{"compound": "cubic Al2PtLi", "space_group": "Fm-3m", "method": "r2SCAN", "bulk modulus [GPa]": 137}